Simulation summary

We ran r2SCAN meta-GGA on hexagonal Mg6RuGa2 (P-62m) and found that its convex hull distance ΔE_hull is 61 meV atom⁻¹, its cohesive energy per atom is 2.58 eV atom⁻¹, its electronic density of states at the Fermi level N(EF) is 0.28 per eV per atom, its unrenormalised electronic heat capacity coefficient is 5.94 mJ/(mol K²) and its calculated density is 3.83 g cm⁻³.
When tetragonal CaMg4Ge2 (P42/mnm) is calculated with r2SCAN meta-GGA, the convex hull distance ΔE_hull is 70 meV atom⁻¹, the cohesive energy per atom is 2.75 eV atom⁻¹, the electronic density of states at the Fermi level N(EF) is 0.32 per eV per atom, the unrenormalised electronic heat capacity coefficient is 5.32 mJ/(mol K²) and the calculated density is 3.04 g cm⁻³.
When Zr4Cu2O (Fd-3m) is calculated with r2SCAN meta-GGA, the convex hull distance ΔE_hull is 0.0 meV atom⁻¹, the cohesive energy per atom is 5.75 eV atom⁻¹, the electronic density of states at the Fermi level N(EF) is 0.57 per eV per atom, the unrenormalised electronic heat capacity coefficient is 9.45 mJ/(mol K²) and the calculated density is 7.31 g cm⁻³.
In experiments on NiSb (P63/mmc), the density is 8.74 g/cm³ (breithauptite, X-ray density) and the formation enthalpy is -20 kcal/mol (298 K). When hexagonal nickel antimonide (NiSb) is calculated with r2SCAN meta-GGA, the convex hull distance ΔE_hull is 0.0 meV atom⁻¹, the cohesive energy per atom is 3.85 eV atom⁻¹, the electronic density of states at the Fermi level N(EF) is 0.43 per eV per atom, the unrenormalised electronic heat capacity coefficient is 2.02 mJ/(mol K²), the calculated density is 8.75 g cm⁻³ and the DFT+SOC formation energy is -0.250 eV atom⁻¹.
When monoclinic Nb2WSeS5 (Cm) is calculated with r²SCAN+rVV10, the convex hull distance ΔE_hull is 31 meV atom⁻¹, the cohesive energy per atom is 5.51 eV atom⁻¹, the electronic density of states at the Fermi level N(EF) is 0.57 per eV per atom, the unrenormalised electronic heat capacity coefficient is 12.06 mJ/(mol K²), the calculated density is 5.77 g cm⁻³ and the DFT+SOC formation energy is -1.057 eV atom⁻¹.
We ran r2SCAN meta-GGA on orthorhombic YNiCu3 (Cmcm) and found that its convex hull distance ΔE_hull is 99 meV atom⁻¹, its cohesive energy per atom is 4.24 eV atom⁻¹, its electronic density of states at the Fermi level N(EF) is 0.56 per eV per atom, its unrenormalised electronic heat capacity coefficient is 6.65 mJ/(mol K²) and its calculated density is 7.59 g cm⁻³.
When tetragonal MnZnGe (I4/mmm) is calculated with r2SCAN meta-GGA, the convex hull distance ΔE_hull is 30 meV atom⁻¹, the cohesive energy per atom is 2.94 eV atom⁻¹, the electronic density of states at the Fermi level N(EF) is 0.23 per eV per atom, the unrenormalised electronic heat capacity coefficient is 1.62 mJ/(mol K²) and the calculated density is 6.92 g cm⁻³.
When tetragonal La2MoC2 (P42/mnm) is calculated with r2SCAN meta-GGA, the convex hull distance ΔE_hull is 0.0 meV atom⁻¹, the cohesive energy per atom is 6.01 eV atom⁻¹, the electronic density of states at the Fermi level N(EF) is 0.49 per eV per atom, the unrenormalised electronic heat capacity coefficient is 5.75 mJ/(mol K²) and the calculated density is 7.25 g cm⁻³.